Simulation summary

ordered In<sub>0.5</sub>Ga<sub>0.5</sub>As<sub>0.25</sub>P<sub>0.5</sub>Sb<sub>0.25</sub> [P2, #3], under biaxial strain of -2% in the (100) plane by r²SCAN → minimum optical phonon frequency ω<sub>min</sub> at the Γ point (imaginary modes negative) 56.09 cm^-1
Hf3Ge3N8 [R-3m] by r²SCAN → minimum optical phonon frequency ω<sub>min</sub> at the Γ point (imaginary modes negative) 96.61 cm^-1, average ε<sub>∞</sub> 7.681, directionally averaged long-wavelength refractive index 2.772, linear birefringence (e-ray index minus o-ray index) -0.015
Ga<sub>3</sub>B<sub>4</sub>P<sub>7</sub> [R3m, #160] by GGA-PBEsol → minimum optical phonon frequency ω<sub>min</sub> at the Γ point (imaginary modes negative) 58.27 cm^-1
CuCd<sub>5</sub> [Pmmm, #47] by HSE06 → minimum optical phonon frequency ω<sub>min</sub> at the Γ point (imaginary modes negative) 32.82 cm^-1
AlGaY<sub>2</sub>C [P4/mmm, #123] by PET-OMat-S (machine-learned potential) → minimum optical phonon frequency ω<sub>min</sub> at the Γ point (imaginary modes negative) -29.79 cm^-1
PbCa<sub>4</sub>O<sub>5</sub> [I4/m, #87] by r²SCAN → minimum optical phonon frequency ω<sub>min</sub> at the Γ point (imaginary modes negative) -79.55 cm^-1
B2Ga2Al3P7 [R3m] by GGA-PBEsol → minimum optical phonon frequency ω<sub>min</sub> at the Γ point (imaginary modes negative) 50.34 cm^-1
AlBNAs [Pmm2, #25], lattice parameters set to AlBNP values by PET-MAD-S 1.6 (machine-learned potential) (remark: doubtful: it relaxed to a cell whose proportions differ from the given one's by over 8%) → minimum optical phonon frequency ω<sub>min</sub> at the Γ point (imaginary modes negative) 210.2 cm^-1